Within r2SCAN+rVV10, the La4SnBi2 (001) surface [I-42d] (2 La termination above Sn) is found to have a work function Φ of 2.94 eV.